Computed values

Calculations on O6Sc2TiV (R3, no. 146) with r²SCAN+U yield a net moment of 0.0 μB/atom.
With r²SCAN, we obtain for Ti7B3 (Pmn21) an energy of formation of -0.5 eV/atom.
With mTASK, we obtain for Al2Ge2Y (P-3m1, no. 164) a density of states within about 0.2 eV of the Fermi level of 0.260 states/eV per atom.
With r²SCAN+rVV10, we obtain for CdCl4KRb (I4mm, no. 107) a distance to the next valence band of 0.01 eV.
With r²SCAN+U, we obtain for Co5O8Sb (C2/c, no. 15) a vibrational free energy (50 K) of 65 meV/atom, a vibrational free energy (100 K) of 64 meV/atom, a vibrational free energy (200 K) of 56 meV/atom, a vibrational free energy (298 K) of 40 meV/atom, a vibrational free energy (600 K) of -44 meV/atom and a vibrational free energy (1000 K) of -211 meV/atom.
With r²SCAN+rVV10, we obtain for a bilayer with arsenene on top of WSi2N4 a binding energy of 15.26 meV/Å², a spacing of 3.524 Å and an interface dipole of 0.175 eV.
Calculations on Ca5Ir3O12 (P-62m, no. 189) with r²SCAN yield a spin polarisation of current of -31 %.
With r²SCAN+U, we obtain for Ba2NiO6Pt (Fm-3m, no. 225) a field gradient Vzz (Ba) of 0.00 ×10²¹ V/m², a field gradient Vzz (Ni) of 0.00 ×10²¹ V/m², a field gradient Vzz (Pt) of 0.00 ×10²¹ V/m², a field gradient Vzz (O) of 13.1 ×10²¹ V/m², a field gradient's asymmetry (O) of 0.00 and a quadrupole coupling size (O) of 8.13 MHz.
With r²SCAN, we obtain for Ca4K2O21Si8 (P-1, no. 2) a mean electron mass of 0.50 m_e.
Calculations on Ga4TeSe3 (P63mc) (+1.5% uniaxial strain along [1-100], other dimensions held) with PET-OMAD-S+D3(BJ) (machine-learned potential) yield an energy relative to the unstrained cell of 1.471 meV/atom and a uniaxial stress, positive in tension of 1.276 GPa.
Calculations on AgCl4Cu3 (I-42m, no. 121) ((001) biaxial strain, ε = +0.8%) with LDA yield an energy relative to the unstrained cell of 0.186 meV/atom and a mean in-plane stress, positive in tension of 0.194 GPa.
With r²SCAN+rVV10 and r²SCAN, we obtain for Ga2GeTe (I-42d, no. 122) (remark: signs depend on the cell's orientation) a piezoelectric stress coefficient (e14) of 0.33 C/m² and a piezoelectric stress coefficient (e36) of 0.36 C/m².
With r²SCAN, we obtain for the (11-21) surface plane of GeLiSm (P-62m, no. 189) (terminated by 2 Ge, with 2 Sm beneath) a work function of 3.6 eV.
With PET-OMat-S+D3(BJ) (machine-learned potential), we obtain for CsI6Pb2Rb (Pmn21, no. 31) a lowest optical phonon at the zone centre (negative if imaginary) of 17.59 cm⁻¹.
Calculations on electron transport in AlRhRuTi (F-43m, no. 216) with HSE06 + SOC yield a Seebeck coefficient at 300 K (doping 1e+18 per cm³) of -624 μV/K, a Seebeck coefficient at 300 K (doping 1e+19 per cm³) of -426 μV/K, a Seebeck coefficient at 300 K (doping 1e+20 per cm³) of -229 μV/K and a Seebeck coefficient at 300 K (doping 1e+21 per cm³) of -62 μV/K.
Calculations on AsBi3Te3 (P21/m, no. 11) with r²SCAN+rVV10 yield an electron mass (along b) of 0.12 m_e, an electron mass (at 24° from [101]) of 0.20 m_e and an electron mass (at 6° from [10−1]) of 0.26 m_e.